Computed values

[r2SCAN+U] Ni6O7 (P-1), at 600 K: median MFP of heat-carrying phonons = 20 nm, median vg of heat-carrying phonons = 3.7 km s⁻¹, median relaxation time of heat-carrying phonons = 4.9 ps
[DFT (r2SCAN)] SnGe3O8 (Immm), at 300 K: median MFP of heat-carrying phonons = 47 nm, median vg of heat-carrying phonons = 4.1 km s⁻¹, median relaxation time of heat-carrying phonons = 10 ps
[DFT (r2SCAN)] Zn4Se3S (P-43m), at 600 K: median MFP of heat-carrying phonons = 97 nm, median vg of heat-carrying phonons = 2.5 km s⁻¹, median relaxation time of heat-carrying phonons = 39 ps
[r2SCAN+rVV10] TaOBr3 (C2/m), at 600 K: median MFP of heat-carrying phonons = 3.7 nm, median vg of heat-carrying phonons = 5.1 km s⁻¹, median relaxation time of heat-carrying phonons = 0.93 ps
[r2SCAN+rVV10] SrY2Se4 (Cmcm), at 300 K: median MFP of heat-carrying phonons = 9.3 nm, median vg of heat-carrying phonons = 1.8 km s⁻¹, median relaxation time of heat-carrying phonons = 5.2 ps
[r2SCAN+rVV10] AgGaGeSe4 (I-4), at 300 K: median MFP of heat-carrying phonons = 53 nm, median vg of heat-carrying phonons = 1.6 km s⁻¹, median relaxation time of heat-carrying phonons = 28 ps
[DFT (r2SCAN)] MnGa2AlS6 (C2/c), at 300 K: median MFP of heat-carrying phonons = 120 nm, median vg of heat-carrying phonons = 3.5 km s⁻¹, median relaxation time of heat-carrying phonons = 26 ps
[r2SCAN+rVV10] orthorhombic Bi2Se3 (Pnma), at 300 K: median MFP of heat-carrying phonons = 15 nm, median vg of heat-carrying phonons = 1.3 km s⁻¹, median relaxation time of heat-carrying phonons = 11 ps
[r2SCAN+rVV10] K4BeP2 (R-3m), at 300 K: median MFP of heat-carrying phonons = 14 nm, median vg of heat-carrying phonons = 2.2 km s⁻¹, median relaxation time of heat-carrying phonons = 5.9 ps
[DFT (r2SCAN)] Th2N2Te (I4/mmm), at 300 K: median MFP of heat-carrying phonons = 20 nm, median vg of heat-carrying phonons = 2.2 km s⁻¹, median relaxation time of heat-carrying phonons = 12 ps
[r2SCAN+rVV10] BaP (Pbca), at 300 K: median MFP of heat-carrying phonons = 26 nm, median vg of heat-carrying phonons = 1.8 km s⁻¹, median relaxation time of heat-carrying phonons = 14 ps
[r2SCAN+U] CaFe2Si4O12 (C2), at 300 K: median MFP of heat-carrying phonons = 34 nm, median vg of heat-carrying phonons = 3.9 km s⁻¹, median relaxation time of heat-carrying phonons = 7.6 ps
[DFT (r2SCAN)] Ca4GeSi (R-3m), at 600 K: median MFP of heat-carrying phonons = 10 nm, median vg of heat-carrying phonons = 3.1 km s⁻¹, median relaxation time of heat-carrying phonons = 3.3 ps
[DFT (r2SCAN)] CaScIrO6 (P-31c), at 600 K: median MFP of heat-carrying phonons = 14 nm, median vg of heat-carrying phonons = 2.5 km s⁻¹, median relaxation time of heat-carrying phonons = 5.1 ps
[r2SCAN+U] Sr2CoRuO6 (C2/m), at 300 K: median MFP of heat-carrying phonons = 6.6 nm, median vg of heat-carrying phonons = 2.9 km s⁻¹, median relaxation time of heat-carrying phonons = 3.2 ps
[r2SCAN+rVV10] Y2SiCl2 (P-3m1), at 600 K: median MFP of heat-carrying phonons = 16 nm, median vg of heat-carrying phonons = 2.5 km s⁻¹, median relaxation time of heat-carrying phonons = 6.4 ps
[r2SCAN+rVV10] SrAu2Se2 (I4_1/amd), at 300 K: median MFP of heat-carrying phonons = 4.4 nm, median vg of heat-carrying phonons = 1.6 km s⁻¹, median relaxation time of heat-carrying phonons = 1.9 ps
[DFT (r2SCAN)] GaAl3N4 (P-43m), at 300 K: median MFP of heat-carrying phonons = 240 nm, median vg of heat-carrying phonons = 5.5 km s⁻¹, median relaxation time of heat-carrying phonons = 47 ps
[DFT (r2SCAN)] LiSrGaN2 (C2/m), at 300 K: median MFP of heat-carrying phonons = 45 nm, median vg of heat-carrying phonons = 3.2 km s⁻¹, median relaxation time of heat-carrying phonons = 11 ps
[DFT (r2SCAN)] smithsonite (ZnCO3), at 600 K: median MFP of heat-carrying phonons = 5.1 nm, median vg of heat-carrying phonons = 3.2 km s⁻¹, median relaxation time of heat-carrying phonons = 1.4 ps
[DFT (r2SCAN)] diamond cubic Si, at 300 K: median MFP of heat-carrying phonons = 440 nm, median vg of heat-carrying phonons = 4.8 km s⁻¹, median relaxation time of heat-carrying phonons = 83 ps
[DFT (r2SCAN)] Mg3SeS2 (Cc), at 600 K: median MFP of heat-carrying phonons = 45 nm, median vg of heat-carrying phonons = 3.0 km s⁻¹, median relaxation time of heat-carrying phonons = 14 ps
[DFT (r2SCAN)] SrScO(BO3) (Pnma), at 300 K: median MFP of heat-carrying phonons = 21 nm, median vg of heat-carrying phonons = 3.1 km s⁻¹, median relaxation time of heat-carrying phonons = 6.9 ps
[DFT (r2SCAN)] YIn(AsO4)2 (I-4m2), at 600 K: median MFP of heat-carrying phonons = 10 nm, median vg of heat-carrying phonons = 3.2 km s⁻¹, median relaxation time of heat-carrying phonons = 3.0 ps